[DFT-r2SCAN] YAg2Ga2 (space group I4/mmm) (remark: without LO-TO splitting): highest zone-center phonon = 251 cm⁻¹
[r²SCAN+rVV10] Y2Ni12P7 (space group P-6): density = 7.18 g/cm³, energy above competing phases = -15 meV/atom, cohesive energy = 5.23 eV/atom, states at Fermi level = 0.47 per eV per atom
[DFT-r2SCAN] Na2ZnSe2 (space group Ibam): electrons per atom (filled shells, Zn 3d) = 10, band centre from the valence band top (filled shells, Zn 3d) = -6.20 eV, electrons per atom (filled shells, Se 4p) = 5.3, band centre from the valence band top (filled shells, Se 4p) = -1.50 eV
[r²SCAN+rVV10] RbCeMnSe3 (space group Cmcm): electron mass (along c) = 3.2 m_e
[DFT-r2SCAN] Cu2PdF6 (space group C2/c): distance to the next valence band of its spin = 0.01 eV
[DFT-HSE06] glassy Al2HfO5, Ru-on-Al substitution (RuAl) (remark: this method missed its lab check; a learned potential made the glass; only 3 of 6 sites gave a value; often inside a band): standard deviation over sites of the vertical level above valence band (charge +2 to +3) = 0.01 eV
[DFT-r2SCAN] TeSO6 (space group R-3): lowest optical phonon at the zone centre (negative if imaginary) = 256.5 cm⁻¹, mean electronic relative permittivity = 5.197, long-wavelength refractive index (mean over directions) = 2.280, birefringence (extraordinary less ordinary index) = 0.195
[DFT-r2SCAN] Ga3AlAsSb3 (space group Cm), using the Ga3AlPSb3 cell parameters: lowest optical phonon at the zone centre (negative if imaginary) = 48.79 cm⁻¹
[DFT-r2SCAN] Ti4Rh7Si6 (space group Im-3m) (remark: metallic, and in good metals electrons carry most of the heat): bulk over shear modulus = 2.09, longitudinal sound speed = 6.75 km/s, transverse sound speed = 3.64 km/s, mean sound speed = 4.07 km/s, Debye temperature = 501 K, minimum lattice thermal conductivity = 1.3 W/(m K)
[DFT-r2SCAN] MgMo2O5 (space group Cmcm): mean field temperature = 364 K, fastest magnon speed = 32 km/s
[r²SCAN+SOC] CoRh9Ir2 (space group P4/mmm): orbital moments (spins along c, Co) = 0.059 μB, orbital moments (spins along a, Co) = 0.068 μB
[DFT-HSE06] C10H26O6P2Sn (space group P-1): calculated least direct gap = 6.94 eV, calculated band gap with spin-orbit coupling = 6.87 eV, calculated least direct gap with spin-orbit coupling = 6.94 eV